First-principles data

compound	space group	functional	result
monoclinic LiTaO3 (lithium tantalum oxide)	P21/c	PET-MAD-S 1.6 (machine-learned potential)	unit cell volume 479.7 Å³; number of atoms in the cell 40
Zn5Se4Te	R3m	PET-OMAD-S (machine-learned potential)	unit cell volume (hexagonal axes) 704.1 Å³; number of atoms in the cell 30
cubic SnO (tin oxide)	P213	HSE06	unit cell volume (8 atoms) 145.7 Å³
monoclinic ErCl3 (erbium chloride)	C2/m	PBE+D3	unit cell volume 473.0 Å³; number of atoms in the cell 16; volume per atom 29.56 Å³
triclinic C8N4S8	P-1	r2SCAN+D4	unit cell volume 328.6 Å³; number of atoms in the cell 20
Cr3Cu	Pm-3n	PBEsol	unit cell volume 89.54 Å³; number of formula units Z 2
KAgCu2Cl4	I222	r2SCAN+rVV10	unit cell volume 373.3 Å³; number of formula units Z 2; volume per atom 23.33 Å³
CaSn2O5	Cmcm	rigid-ion Morse (force field)	unit cell volume (Z = 4) 455.3 Å³
orthorhombic KPdUSe3 (potassium palladium uranium selenide)	Cmcm	r2SCAN+rVV10	unit cell volume (Z = 4) 612.7 Å³
trigonal TiVCSi	P-3m1	r2SCAN+rVV10	unit cell volume (Z = 2) 95.50 Å³
trigonal Sr3Mn2RuO9 (strontium manganese ruthenium oxide)	P-3m1	r2SCAN+U	unit cell volume (Z = 1) 174.8 Å³
GaGe3C3N	Pm	LDA	unit cell volume (Z = 1) 91.05 Å³; volume per atom 11.38 Å³